Calculated properties

BaAu2Ge (space group #194) was studied in SevenNet-l3i5 (machine-learned potential), where its G_VRH equals 13.76 GPa, its Young's modulus E in the Hill approximation equals 38.13 GPa, its elastic tensor component C11 equals 83.78 GPa, its elastic tensor component C12 equals 60.44 GPa, its elastic tensor component C13 equals 39.06 GPa and its elastic tensor component C33 equals 67.88 GPa.